Compound & Symmetry & Method & Remark & Result & measured \\
\hline
ErKS2 & R-3m & r2SCAN+rVV10 & - & highest phonon frequency 307 cm-1; highest longitudinal phonon frequency at gamma 307 cm-1; mean phonon frequency 175 cm-1; Debye temperature of the mean phonon frequency 336 K; widest phonon gap 0 cm-1; zero point energy 32.6 meV/atom & - \\
C6H6CuN2O4 & C2/c & r2SCAN+rVV10 & - & highest phonon frequency 3227 cm-1; mean phonon frequency 987 cm-1; Debye temperature of the mean phonon frequency 1893 K; widest phonon gap 1347 cm-1; zero point energy 183.5 meV/atom; isochoric specific heat at 298 K 0.899 J/(g K) & - \\
Ti4GeSi7 & P-1 & r2SCAN meta-GGA & - & highest phonon frequency 456 cm-1; mean phonon frequency 279 cm-1; Debye temperature of the mean phonon frequency 535 K; widest phonon gap 17 cm-1; zero point energy 51.9 meV/atom; isochoric specific heat at 298 K 0.555 J/(g K) & - \\
V2O5 & Pnma & r2SCAN+rVV10 & - & highest phonon frequency 1111 cm-1; highest longitudinal phonon frequency at gamma 1111 cm-1; mean phonon frequency 427 cm-1; Debye temperature of the mean phonon frequency 820 K; widest phonon gap 159 cm-1; zero point energy 79.5 meV/atom & - \\
Co2FeGeO6 & R3 & r2SCAN+U & - & highest phonon frequency 713 cm-1; highest longitudinal phonon frequency at gamma 713 cm-1; mean phonon frequency 402 cm-1; Debye temperature of the mean phonon frequency 772 K; widest phonon gap 27 cm-1; zero point energy 74.8 meV/atom & - \\
Ba2EuO6Ta & R-3 & r2SCAN meta-GGA & - & highest phonon frequency 794 cm-1; mean phonon frequency 265 cm-1; Debye temperature of the mean phonon frequency 508 K; widest phonon gap 109 cm-1; zero point energy 49.2 meV/atom; isochoric specific heat at 298 K 0.300 J/(g K) & - \\
CaInPt & Pnma & r2SCAN meta-GGA & - & highest phonon frequency 203 cm-1; mean phonon frequency 121 cm-1; Debye temperature of the mean phonon frequency 232 K; widest phonon gap 0 cm-1; zero point energy 22.5 meV/atom; isochoric specific heat at 298 K 0.207 J/(g K) & - \\
Bi2NiMnO6 & C2/c & r2SCAN+U & - & highest phonon frequency 643 cm-1; mean phonon frequency 314 cm-1; Debye temperature of the mean phonon frequency 603 K; widest phonon gap 0 cm-1; zero point energy 58.4 meV/atom; isochoric specific heat at 298 K 0.320 J/(g K) & - \\
Al8CoO16Zn3 & P-4m2 & r2SCAN+U & - & highest phonon frequency 816 cm-1; highest longitudinal phonon frequency at gamma 813 cm-1; mean phonon frequency 452 cm-1; Debye temperature of the mean phonon frequency 868 K; widest phonon gap 0 cm-1; zero point energy 84.1 meV/atom & - \\
B3KO9Zn4 & P2/c & r2SCAN meta-GGA & - & highest phonon frequency 1451 cm-1; highest longitudinal phonon frequency at gamma 1451 cm-1; mean phonon frequency 471 cm-1; Debye temperature of the mean phonon frequency 905 K; widest phonon gap 187 cm-1; zero point energy 87.7 meV/atom & - \\
ordered Mg0.5Hg0.5SnAs2 & I-4 & r2SCAN+rVV10 & may be too low, without LO-TO splitting & highest phonon frequency 296 cm-1 & - \\
SrCl2·6H2O & P321 & r2SCAN+rVV10 & - & highest phonon frequency 3679 cm-1; highest longitudinal phonon frequency at gamma 3679 cm-1; mean phonon frequency 1063 cm-1; Debye temperature of the mean phonon frequency 2040 K; widest phonon gap 1830 cm-1; zero point energy 197.7 meV/atom & - \\
Ba3HfO9V2 & C2 & r2SCAN+U & - & highest phonon frequency 780 cm-1; highest longitudinal phonon frequency at gamma 778 cm-1; mean phonon frequency 309 cm-1; Debye temperature of the mean phonon frequency 594 K; widest phonon gap 0 cm-1; zero point energy 57.5 meV/atom & - \\
Al2S4Zn & I-4 & r2SCAN meta-GGA & - & highest phonon frequency 503 cm-1; highest longitudinal phonon frequency at gamma 503 cm-1; mean phonon frequency 268 cm-1; Debye temperature of the mean phonon frequency 515 K; widest phonon gap 49 cm-1; zero point energy 49.9 meV/atom & - \\
CaAgScF6 & P42nm & r2SCAN meta-GGA & - & highest phonon frequency 564 cm-1; highest longitudinal phonon frequency at gamma 564 cm-1; mean phonon frequency 238 cm-1; Debye temperature of the mean phonon frequency 457 K; widest phonon gap 14 cm-1; zero point energy 44.3 meV/atom & - \\
B1 HfN & - & r2SCAN meta-GGA & - & highest phonon frequency 535 cm-1; mean phonon frequency 313 cm-1; Debye temperature of the mean phonon frequency 601 K; widest phonon gap 279 cm-1; zero point energy 58.2 meV/atom; isochoric specific heat at 298 K 0.207 J/(g K) & Debye temperature 421 K (B1, calorimetric, computed per mole of metal atoms, not per mole of all atoms, low-temperature specific heat) \\
B6As & R-3m & r2SCAN meta-GGA & - & highest phonon frequency 1034 cm-1; mean phonon frequency 651 cm-1; Debye temperature of the mean phonon frequency 1249 K; widest phonon gap 41 cm-1; zero point energy 121.1 meV/atom; isochoric specific heat at 298 K 0.610 J/(g K) & Debye temperature 940 K (boron carbide type, rhombohedral, from elastic constants, from sound velocities) \\
GaO4V & C2/m & r2SCAN meta-GGA & - & highest phonon frequency 1058 cm-1; highest longitudinal phonon frequency at gamma 1058 cm-1; mean phonon frequency 405 cm-1; Debye temperature of the mean phonon frequency 777 K; widest phonon gap 0 cm-1; zero point energy 75.3 meV/atom & - \\
Ga5O12Y3 & Ia-3d & r2SCAN meta-GGA & - & highest phonon frequency 750 cm-1; mean phonon frequency 365 cm-1; Debye temperature of the mean phonon frequency 701 K; widest phonon gap 21 cm-1; zero point energy 67.9 meV/atom; isochoric specific heat at 298 K 0.470 J/(g K) & Debye temperature 584.5 K (garnet) \\